1. NbZr2O6 (I4/mmm, tetragonal): SevenNet-0 (machine-learned potential) cell volume V (Z = 2) 199.7 Å³
2. Ru7B6P (P-6, hexagonal): r2SCAN meta-GGA cell volume V (14 atoms) 147.7 Å³
3. Mg15CdZn16S32 (I-4m2, tetragonal): r2SCANh cell volume V (Z = 2) 2708 Å³
4. Hg2Pb4SeTe5 (P3m1, trigonal): PET-OMAD-S+D3(BJ) (machine-learned potential) cell volume V (12 atoms) 465.7 Å³, volume per atom 38.81 Å³